- monoclinic BIT: r2SCAN O a-axis RMS displacement at 298 K 0.099 Å, b-axis RMS displacement of O at 298 K 0.093 Å, u_rms,∥c(O, 298 K) 0.094 Å
- GaAl2N3 (space group #9): r2SCAN average self-force constant of Ga 304 N/m, average self-force constant of Al 352 N/m, average self-force constant of N 334 N/m
- β-MoTe2(001)/tetragonal LaOBr(001) stack: r2SCAN+rVV10 with HSE06 band edges (remark: this method failed a lab check: a barrier's change between two metals on one substrate) ΦBn 2.02 eV, ΦBp 3.00 eV
- Cd2Sn2AsSb3 (space group #5): PBEsol (remark: without LO-TO splitting) highest Γ-point phonon frequency 205 cm⁻¹
- Sc4Rh3Ir (space group #139): r2SCAN mean atomic volume 17 Å^3/atom
- Hg3SSe2 (space group #9): r2SCAN theoretical energy band gap 0.0 eV
- MnTa2S6 (space group #12): HSE06 theoretical energy band gap 0.5 eV
- Hf4VIr3 (space group I4/mmm): r2SCAN Vzz at the V nucleus -0.08 ×10²¹ V/m², EFG asymmetry parameter η at the V site 0.00
- Pt5CdP (space group #123), neutral phosphorus antisite on the platinum site (P_Pt) (11-fold site), 28-atom supercell: r2SCAN+SOC D(E) averaged from about 0.4 eV below to about 0.4 eV above EF 0.323 states/eV per atom
- Sr2ZnP2 (space group #36): r2SCAN+rVV10 with HSE06 band edges p-type doping limit above the VBM -0.26 eV, n-type doping limit below the CBM 0.13 eV
- Ag2MgSiS4 (space group #121): r2SCAN Vzz at the Si nucleus 0.22 ×10²¹ V/m², EFG asymmetry parameter η at the Si site 0.00, Vzz at the S nucleus 10.9 ×10²¹ V/m², EFG asymmetry parameter η at the S site 0.18, S quadrupolar coupling magnitude 18.3 MHz, highest zero-field quadrupole resonance frequency of the S nuclei 9.20 MHz
- Ba3In2O5Te (space group #123): HSE06 + SOC intrinsic σ/τ at 300 K 0.00050 ×10¹⁸ per Ω m s, intrinsic σ/τ at 600 K 0.070 ×10¹⁸ per Ω m s, intrinsic σ/τ at 900 K 0.47 ×10¹⁸ per Ω m s
- Rb2TcI2Br4 (space group #12): r2SCAN+rVV10 shifted to the HSE06 gap long-wavelength refractive index 2.15, ion-clamped dielectric constant 4.60, optical constant n at 589 nm 2.40, double refraction at long wavelengths 0.147, birefringence (λ = 589 nm) 0.261, direct absorption onset at α = 1 μm⁻¹ 2.54 eV
- m-hafnium(IV) oxide, scandium-sulfur pair (Sc_Hf–S_O): HSE06 (remark: S_O–Sc_Hf(+5) may not be converged; a level of S_O–Sc_Hf may be missing) metastable transition level (5+/4+) above Ev 1.91 eV, metastable transition level (5+/4+) below Ec 3.78 eV
- SmPtSi (space group I41md): r2SCAN (remark: 4f moments left out) magnetic moment per atom 0.0 μB per atom
- PrNi (space group #63), (001) slab, terminated by PrNi over PrNi: r2SCAN mean of the two principal surface stresses (tension positive) 0.8 N/m
- BaTa4O6 (space group #123), (100) slab: r2SCAN surface energy 1.6 J m⁻²
- L12 Ag3In: r2SCAN real part ε1 of the complex permittivity for 633 nm light -21, imaginary permittivity ε″ at 633 nm 8.2
- ErNi9In2 (space group #127): r2SCAN ΔEf -0.2 eV per atom
- HfRuB2 (space group #62), (111) slab: r2SCAN electron work function 4.0 eV
- 3R-zirconium(II) chloride, 300 K: r2SCAN+rVV10 lattice thermal conductivity along the a axis 37 W m-1 K-1, lattice thermal conductivity κl in the b direction 37 W m-1 K-1, c-axis lattice thermal conductivity 1.9 W m-1 K-1
- CeYGa2Br2 (space group #156): r2SCAN+rVV10 first-neighbor distance r(Ga–Ga) 2.49 Å, Y–Ga nearest-neighbor distance 2.95 Å, Y–Br nearest-neighbor distance 2.96 Å, Ce–Ga nearest-neighbor distance 3.01 Å, Ce–Br nearest-neighbor distance 3.04 Å
- LiCe5S8 (space group I-4): r2SCAN conduction-band effective mass parallel to the ab plane 16 m_e, electron effective mass along [001] 25 m_e
- Mg2HgTe3 (space group #9), fluorine atom occupying a tellurium lattice site (F_Te), 4a site at x = 0.37, y = 0.09, z = 0.12, growth conditions giving the lowest defect formation energy: r2SCAN+rVV10 with HSE06 band edges energy of defect formation with the Fermi level at the gap centre 1.44 eV
- rock-salt lead monoselenide, bromine atom occupying a selenium lattice site (Br_Se), at the allowed chemical potentials that minimize its formation energy: r2SCAN+rVV10 with HSE06 band edges (remark: further charges may be stable) energy of defect formation with the Fermi level at the gap centre -0.11 eV
- PbO2 (space group P-3m1): HSE06 theoretical smallest direct band-gap energy Eg,dir 1.80 eV
- Cr3Sn (space group #223): PBEsol bulk elastic modulus 217 GPa
- CaV2O5 (space group #59): r2SCAN+U O a-axis RMS displacement at 298 K 0.091 Å, b-axis RMS displacement of O at 298 K 0.084 Å, u_rms,∥c(O, 298 K) 0.093 Å
- β-gallium sesquiselenide, gallium antisite on the selenium site (Ga_Se), 4a site at x = 0.13, y = 0.41, z = 0.36, growth conditions giving the lowest defect formation energy: r2SCAN with HSE06 band edges (remark: further charges may be stable) energy of defect formation with the Fermi level at the gap centre 2.11 eV
- gahnite (zinc aluminate), r²SCAN-relaxed geometry: HSE06 theoretical energy band gap 6.0 eV
- LiZnCl3 (space group C2/m), sheet, 2 layers: rVV10 energy of cleavage 0.3 J m⁻²
- Hf2Ta4Ge3C3 (space group #15): r2SCAN Ta–C nearest-neighbor distance 2.19 Å, Hf–C nearest-neighbor distance 2.27 Å, Ta–Ge nearest-neighbor distance 2.74 Å